Sc$_{3}$P [Cmcm]
functional: r2SCAN meta-GGA
magnetic transition temperature (MFA): 310 K
Curie–Weiss temperature: 181 K
magnon bandwidth: 384 meV

Cr2O5 [Cmcm]
functional: r2SCAN meta-GGA
avg. spin mag. moment per Cr (own + induced): 0.77 μ_B

Sc$_{3}$RhIr$_{2}$Sn$_{3}$ [P-62m]
functional: r2SCAN meta-GGA
interband imaginary permittivity ε″ at 0.5 eV: 37
interband imaginary permittivity ε″ at 0.75 eV: 11
interband imaginary permittivity ε″ at 1 eV: 5.4
interband imaginary permittivity ε″ at 1.25 eV: 6.4
interband imaginary permittivity ε″ at 1.5 eV: 12
interband imaginary permittivity ε″ at 2 eV: 17

Y$_{4}$PtAg$_{3}$ [P4/mmm]
functional: phonons alone in r2SCAN, at 300 K
300 K mean free path of conduction electrons: 5.65 nm

Mn$_{2}$P$_{3}$O$_{10}$ [P2$_{1}$/m]
functional: r2SCAN+U
remark: has imaginary modes; may be too low, without LO-TO splitting
highest lattice vibrational frequency: 1202 1/cm

Sr$_{2}$InSbO$_{6}$ [Fm-3m]
functional: r2SCAN meta-GGA
ΔE$_{f}$: -2.38 eV atom⁻¹

diindium trioxide (In$_{2}$O$_{3}$) [C2/m]
functional: r2SCAN meta-GGA
lowest zone-center optical phonon frequency (negative if imaginary): 46.03 1/cm
average high-frequency dielectric constant: 4.491
n$_{∞}$ (orientational average): 2.119
experiment: In2O3 (Ia-3): electronic permittivity 4.08 (single crystal); In2O3 (cubic, Tl2O3 type, Ia-3): refractive index 2.08 (at 589.3 nm)

NbCd3 [Pm-3m], on the lattice of NbIr3
functional: HISS
DOS near E$_{F}$ (about ±0.2 eV): 0.246 states/eV per atom
mean carrier speed at the Fermi energy: 7.224 10⁵ m/s

Rh$_{2}$Pd$_{2}$Pt [Cmcm]
functional: r2SCAN meta-GGA
net magnetization: 0.00 μB/atom

Y$_{2}$SiTe [P4/mmm]
functional: HSE06 hybrid DFT
DOS near E$_{F}$ (about ±0.2 eV): 0.192 states/eV per atom
mean carrier speed at the Fermi energy: 5.921 10⁵ m/s
Hill shear modulus: 38.26 GPa
Hill-averaged Young's modulus: 96.83 GPa
elastic tensor component C$_{11}$: 108.6 GPa
elastic tensor component C$_{12}$: 73.74 GPa

NiPd2Ge4 [R-3m]
functional: r2SCAN meta-GGA
atomic volume: 16.4 Å³/atom

ZrO$_{0.513}$S$_{1.487}$ [P-3m1], random substitutional alloy
functional: r2SCAN+rVV10
mean separation between nearest-neighbor zirconium and sulfur atoms: 2.57 Å
mean separation between nearest-neighbor zirconium and oxygen atoms: 2.11 Å

Ag$_{2}$PbAlF$_{8}$ [P-1]
functional: HSE06 hybrid DFT
calculated direct gap E$_{g}$^dir: 0.80 eV
calculated band gap with SOC: 0.70 eV

SnIn2Se2Te2 [I-4m2]
functional: r2SCAN meta-GGA
atomic volume: 29.3 Å³/atom

PbBiPO$_{6}$ [P312]
functional: DFT (PBEsol)
Debye characteristic temperature from elastic data: 332.2 K

HfZrSbAs [P-3m1]
functional: r2SCAN meta-GGA
atomic volume: 22.0 Å³/atom

Sr$_{4}$BiO$_{7}$ [P2$_{1}$], temperature: 300 K
functional: r2SCAN meta-GGA
ω at 50% κ$_{ph}$ accumulation (100 nm grains): 45 1/cm
ω at 90% κ$_{ph}$ accumulation (100 nm grains): 133 1/cm

Ag2ZnGeTe4 [I-4]
functional: r2SCAN meta-GGA
net magnetization: 0.00 μB/atom

Ta$_{4}$Nb$_{2}$C$_{5}$ [C2/m]
functional: r2SCAN meta-GGA
B$_{0}$: 272 GPa

Ti$_{6}$CN$_{5}$ [P-3m1]
functional: DFT (PBEsol)
remark: without LO-TO splitting
maximum zone-center phonon frequency (no LO-TO splitting): 681 1/cm

Al2SeS, sheet
functional: LDA+SOC
calculated E$_{g}$: 1.87 eV

YMnAl [Imma]
functional: r2SCAN meta-GGA
shear modulus: 52 GPa
Young's modulus: 125 GPa

Sr$_{7}$ZrN$_{6}$ [Pbcn]
functional: r2SCAN meta-GGA
energy above the hull (EAH): 28 meV per atom
cohesive energy E$_{c}$: 4.30 eV atom⁻¹
mass density: 4.60 g/cm3

Co$_{2}$Ni$_{3}$Pt$_{3}$Al$_{4}$ [Pc], m/n superlattice, m = 2, n = 2
functional: DFT (PBEsol)
ΔE$_{f}$: -0.47 eV atom⁻¹

amorphous C38Si38H24 at 2.109 g/cm³
functional: r2SCAN+rVV10
remark: a learned potential made the glass
mean Born charge of C: -2.12 e
mean Born charge of H: -0.32 e
mean Born charge of Si: 2.33 e

copper(I) chromite (CuCrO$_{2}$) [C2/m]
functional: HSE06 hybrid DFT
calculated E$_{g}$: 3.26 eV
experiment: CuCrO2 (R-3m): band gap 3.2 eV

NaSrP [P-62m]
functional: r2SCAN with spin–orbit coupling
undoped a-axis Seebeck coefficient at 900 K: -717 uV/K
thermopower S (undoped, c direction, 900 K): -556 uV/K

Y$_{2}$Fe$_{2}$Rh$_{2}$IrB$_{4}$ [Fmmm]
functional: r2SCAN meta-GGA
d(log moment)/d(log volume): 11.5
bulk modulus: 206 GPa

Mg$_{4}$Zr [I4/mmm]
functional: r2SCAN meta-GGA
atomic volume: 22.3 Å³/atom

ZrSeCl [Pmmn]
functional: r2SCAN+rVV10
ρλ along the worst axis: 260 ×10⁻¹⁶ Ω m²

Ir$_{3}$PtCu$_{2}$B$_{3}$ [Amm2]
functional: r2SCAN meta-GGA
elastic tensor component C$_{11}$: 478 GPa
elastic tensor component C$_{12}$: 197 GPa
elastic tensor component C$_{13}$: 185 GPa
elastic tensor component C$_{22}$: 388 GPa
elastic tensor component C$_{23}$: 208 GPa
elastic tensor component C$_{33}$: 298 GPa

MgCrVO$_{4}$ [Imma]
functional: r2SCAN+U
average partial charge on magnesium by Bader partitioning: 1.75 e
average partial charge on chromium by Bader partitioning: 1.85 e
average partial charge on vanadium by Bader partitioning: 1.94 e
average partial charge on oxygen by Bader partitioning: -1.38 e